crystal; symmetry; method; total magnetic moment [μB/formula unit]
NaEuW2O8; I-4, #82; DFT (r2SCAN); 6.0
spinel Co2VO4; -; r2SCAN+rVV10; 5.00